Simulation summary

1. AgScSnO4 [I-4]: r2SCAN meta-GGA static dielectric constant 7.8
2. KBrF2 [P63/mmc], at the lattice parameters of RbBrF2: DFT-LDA static dielectric constant 6.0
3. BaSrMgSbAs [Cmc21]: r2SCAN and r2SCAN+rVV10 static dielectric constant 14.7
4. ordered Al0.8Ga0.2N [Immm], (001) plane strained biaxially by -1.2%: GGA-PBEsol static dielectric constant 20.8
5. BeZnSi2As4 [I-4]: r2SCANh static dielectric constant 11.0
6. Mg2SnSiP4 [I-4]: GGA-PBEsol static dielectric constant 11.8
7. ZnSnTeO6 [P321]: r2SCAN meta-GGA static dielectric constant 12.1
8. Li6SbO5I [F-43m], at the lattice parameters of Li6PO5I: r2SCAN+D3(BJ)-ATM static dielectric constant 8.2
9. CaBi2SnO6 [R3]: GGA-PBEsol static dielectric constant 36.2
10. Ca3ZrSi2O9 [P21/c]: r2SCAN+rVV10 static dielectric constant 11.4 [experimental value: static permittivity 10.6 (ceramic, at microwave frequency)]
11. LaGaTeO6 [P-31c]: r2SCAN meta-GGA static dielectric constant 14.4
12. Rb3TlCl6 [P21/c]: r2SCAN and r2SCAN+rVV10 static dielectric constant 7.0
13. SrAl2O(BO3)2 [R32]: PBE0 static dielectric constant 5.2
14. ilmenite-type ZnGeO3 [R-3]: r2SCAN meta-GGA static dielectric constant 14.1
15. LaY7O12 [C2/c]: HSE06 hybrid DFT static dielectric constant 13.5
16. BeCd2Se3 [Cc]: r2SCAN meta-GGA static dielectric constant 9.8
17. Cs2Na2HgSb2 [R-3m]: GGA-PBEsol (remark: doubtful) static dielectric constant 9.4
18. InAlO3 [R3c], (10-10) in-plane biaxial strain of -3%, no out-of-plane cell relaxation: r2SCAN meta-GGA static dielectric constant 12.5
19. KV(HPO3)2 [Cmc21]: r2SCAN+U and HSE06 static dielectric constant 6.7
20. Cr3BO6 [Pnma]: r2SCAN+U and HSE06 static dielectric constant 8.8
21. K6MnS4 [P63mc]: r2SCAN+rVV10 and HSE06 static dielectric constant 6.5
22. Ag2ZnCl4 [I-42m]: GGA-PBEsol static dielectric constant 6.7
23. Al3BC [P63/mmc]: r2SCAN meta-GGA static dielectric constant 86.4
24. Ba6PtRu2O12Cl2 [P-3m1]: r2SCAN and HSE06 static dielectric constant 14.0
25. Cs2MgH4 [I4/mmm]: GGA-PBEsol static dielectric constant 8.8
26. ilmenite-type ZnSiO3 [R-3], at 2.5 GPa: GGA-PBEsol static dielectric constant 12.7
27. HoSeF [Pnma]: r2SCAN meta-GGA static dielectric constant 12.5
28. Zn(BF4)2 [C2/c]: r2SCAN and r2SCAN+rVV10 static dielectric constant 3.8
29. jarandolite (CaB3O4(OH)3): r2SCAN meta-GGA static dielectric constant 6.1
30. Bi2TaNbO8 [P2]: GGA-PBEsol static dielectric constant 46.3
31. LiNb3O8 [P21/c]: revPBE static dielectric constant 39.3 [experimental value: static permittivity 34 (ceramic, at microwave frequency)]
32. Fr2Na3Br5 [C2/m]: GGA-PBEsol static dielectric constant 6.6